DFT results

Task: estimate the DFT-r2SCAN result for Cu2Al3 (P-3m1).
Answer: Im ε_inter at ħω = 0.5 eV 9.0, Im ε_inter at ħω = 0.75 eV 13, Im ε_inter at ħω = 1 eV 31, Im ε_inter at ħω = 1.25 eV 29, Im ε_inter at ħω = 1.5 eV 32 and Im ε_inter at ħω = 2 eV 25

Task: estimate the DFT-r2SCAN result for Sr incorporated on the K sublattice (Sr(K)) in a sheet of OsKOBr4 (1 of 4 replaced) (remark: doubtful: the cells may be in different spin or electronic states, so their differences needn't come from the stated change).
Answer: total spin moment per cell 1.621 Bohr magnetons

Q: What does r²SCAN+rVV10 with HSE06 band edges give for Ba2Ge2Te5 (#33)?
A: The n-type doping limit below the CBM is -0.13 eV.

Q: What does DFT-PBEsol give for GaIn6As7 (#160)?
A: The bulk modulus K is 57 GPa.

Q: What does r²SCAN + SOC give for NaAu3ZrSe4 (P-43m)?
A: The spin-orbit split-off energy is 0.086 eV, the spin splitting ΔE_VB is 0.00 meV and the spin-orbit-induced spin splitting in the conduction band is 0.00 meV.

Q: What does r²SCAN0 give for TlRbCs2Cl4 (#139) (ε_[001] = -1%, uniaxial)?
A: The volume per atom is 39 A^3/atom.

Q: What does DFT-r2SCAN give for Nb2VRu3 (Pmma)?
A: The principal EFG component V_zz at the Nb site is 1.89 ×10²¹ V/m², the niobium electric field gradient (EFG) asymmetry parameter is 0.84, the magnitude of the Nb quadrupole coupling constant is 14.7 MHz, the highest ν_NQR(Nb) is 2.30 MHz, the principal EFG component V_zz at the V site is 1.35 ×10²¹ V/m² and the vanadium electric field gradient (EFG) asymmetry parameter is 0.51.

Task: estimate the DFT-r2SCAN result for body-centered cubic potassium.
Answer: calculated bandgap energy 0.0 eV
As measured, K (Im-3m) has a band gap of 0 eV (bcc, a metal, no gap).